crystal	symmetry	system	method	remark	result
LaNi2B2C	I4/mmm	-	r²SCAN	-	resistivity at 300 K 17.0 μΩ cm
Pnnm Pd2B(010) on Pnnm PtO2(110)	-	-	r2SCAN+rVV10 with HSE06 band edges	this method failed a lab check: a barrier's change between two metals on one substrate	electron barrier 0.81 eV; hole barrier 1.30 eV
ReRh₂Pt₂	I4/mmm, tetragonal	-	r²SCAN	-	absorption of a small sphere in water (400 to 700 nm) 8.5 μm²/μm³; absorption of a small sphere in water (700 to 1350 nm) 2.1 μm²/μm³
amorphous 89.5SiO₂–6.6Li₂O–3.9B₂O₃ (mol%)	-	-	r2SCAN+rVV10	a learned potential made the glass	Cahill-Pohl minimum thermal conductivity at 300 K 1.0 W/(m K); Cahill-Pohl minimum thermal conductivity at high temperature 1.2 W/(m K); longitudinal speed of sound 5.71 km/s; transverse speed of sound 3.43 km/s
Y₄Zr₃O₁₂	P-1, triclinic	native Zr interstitial (Zrᵢ)	r2SCAN with HSE06 band edges	-	unpaired electrons (charge -2) 0.00
NaAl4W3Re4O27	P21	(10-1) surface	r²SCAN	-	surface energy 1.13 J/m2
Cs₃P₇	P4₁, tetragonal	-	r2SCAN+rVV10	-	electron effective mass 1.50 m_e
ordered Hf₀.₅Zr₀.₅O₂	Pc, monoclinic	La–Ta defect pair (La(Zr)–Ta(Hf)), alloy in an ordered configuration	r²SCAN	-	binding energy (positive if they attract) (La_Zr(0) + Ta_Hf(+1) → La_Zr–Ta_Hf(+1)) 0.16 eV; binding energy (positive if they attract) (La_Zr(-1) + Ta_Hf(+1) → La_Zr–Ta_Hf(0)) 0.31 eV; binding energy (positive if they attract) (La_Zr(-1) + Ta_Hf(0) → La_Zr–Ta_Hf(-1)) 0.19 eV
Pt₅ZnAs	P4/mmm, tetragonal	Al incorporated on the As sublattice (Al(As)), sublattice concentration 1/4	MS0	-	density of states within about 0.4 eV of the Fermi level 0.550 states/eV per atom
RbK₂GeF₈	P2/m, monoclinic	-	r²SCAN	-	formation energy -2.75 eV/atom
ordered Na₀.₅Li₁.₅Si₃	Pnma, orthorhombic	-	r²SCAN	without LO-TO splitting	highest zone-center phonon 457 cm-1
Ba3Fe2HfO9	P-3m1	-	r2SCAN+U	-	shear modulus 91.8 GPa; Young's modulus 229 GPa; Poisson ratio 0.25; density 7.16 g/cm³; hydrostatic bulk modulus 151 GPa; universal anisotropy index 0.22
witherite (BaCO₃)	Pnma, orthorhombic	for T = 300 K	r²SCAN	-	cubic forces at classical thermal displacements percent of harmonic 14
Tb4ZnSi3	Pmm2	-	r²SCAN	4f moments left out; the magnetic order is undecided	largest atomic moment 0.10 μB; magnetisation 0.00 T; size of the spin polarisation at Fermi level 10 %; lead of parallel spins over the best other order 0.0 meV per magnetic atom
MgZn2In2O6	R3m	+2% biaxial strain in the (11-20) plane, other dimensions held	GGA-PBEsol	without LO-TO splitting	highest zone-center phonon 665 cm-1
Ba₂ScWO₆	C2/m, monoclinic	-	r2SCAN+U	-	Curie Weiss temperature -64 K